| compound | space group | functional | 3d-projected local density of states at the Fermi level per eV per scandium atom | 3d-projected local density of states at the Fermi level per eV per zinc atom | 5s-projected local density of states at the Fermi level per eV per indium atom | 5p-projected local density of states at the Fermi level per eV per indium atom |
|---|---|---|---|---|---|---|
| In5 Sc6 Zn1 | Cmmm | r2SCAN meta-GGA | 0.73 | 0.009 | 0.017 | 0.19 |